Within DFT-PBEsol, PbSn5Te6 in C2/m is found to have a lowest zone-center optical phonon frequency (negative if imaginary) of 32.63 cm-1.
Within PET-MAD-S 1.6 (machine-learned potential), LiBrF2 in P63/mmc is found to have a lowest zone-center optical phonon frequency (negative if imaginary) of -53.42 cm-1.
Within rVV10, HgF in I4/mmm, #139 is found to have a lowest zone-center optical phonon frequency (negative if imaginary) of 43.35 cm-1.
Rb2HgF5 in P4/mmm, #123 was studied in DFT (LDA), where its lowest zone-center optical phonon frequency (negative if imaginary) equals 49.38 cm-1.